Formula & Space group & Theory & Magnetic moment per formula unit [μB] \\
\hline
orthorhombic RhNiCa & Imma, orthorhombic & r2SCAN meta-GGA & 0.00 \\